Q: What does r2SCAN give for Pu(BH4)2 (R-3m)?
A: The volume of the unit cell (hexagonal axes) is 277.2 Å³ and the number of formula units Z is 3.